1. YCo3B2 (space group P6/mmm): PBEsol net magnetization 0.00 μB/atom
2. BePN2 (space group P21/c): r2SCAN net magnetization 0.00 μB/atom
3. Sc2GaO4 (space group Immm): r2SCAN net magnetization 0.00 μB/atom
4. Ba4NiO6 (space group R-3c): r²SCAN+U net magnetization 0.00 μB/atom
5. Ni6IrZn2 (space group C2/m): r2SCAN net magnetization 0.00 μB/atom
6. LiTiFePt (110) surface (space group F-43m), slab thickness = 4.2 Å: r²SCAN+rVV10 (remark: doubtful) net magnetization 0.34 μB/atom
7. Sc3Cu2 (space group P4/mmm): r2SCAN net magnetization 0.00 μB/atom
8. Fe3Cr2Ti(PO4)6 (space group P1): r²SCAN+U net magnetization 0.06 μB/atom
9. LaVOTe2 (space group C2/m): r2SCAN net magnetization 0.44 μB/atom
10. Mn3C (space group Cmcm): r2SCAN net magnetization 0.57 μB/atom
11. CoNiB (space group Aem2), (100) plane strained biaxially by -1.5%: PBEsol (remark: doubtful) net magnetization 0.21 μB/atom
12. MnO4 (space group P2/m), spins alternating (001) planes: TM net magnetization 0.00 μB/atom
13. Ba2NiIrO6 (space group Fm-3m): r²SCAN+U net magnetization 0.00 μB/atom
14. Sc3Au3Sb4 (space group I-43d): r2SCAN net magnetization 0.00 μB/atom
15. MgMnBi2S4Cl2 (010) surface (space group C2/m), slab thickness = 3.8 Å: PBEsol (remark: not the ground state) net magnetization 0.50 μB/atom
16. Cr2AsP (space group Pmmn): r2SCAN net magnetization 0.00 μB/atom